DFT results

crystal & symmetry & case & functional & result \\
\hline
C38-type manganese aluminum germanide & - & pressure: 20 GPa & PET-OMat-S (machine-learned potential) & softest optical mode frequency at q = 0 (negative if unstable) 140.8 1/cm \\
La2PH3 & #164 & - & r²SCAN with spin–orbit coupling & hole-band spin splitting 0.00 meV; valence-band spin-splitting coefficient α 0.00 eV Å; energy separation of the spin-split conduction bands 0.00 meV; spin-splitting parameter α of the conduction band 0.00 eV Å \\